Calculated properties

formula; space group; theory; computed band-gap energy (incl. SOC) [eV]
Cu3Pt2Mn; #70; r2SCAN; 0.00
Co5TaTi4; #123; r2SCAN; 0.00
Bi2Th3N2; #12; r2SCAN+rVV10; 0.00
PtPd2La6N; #14; r2SCAN; 0.00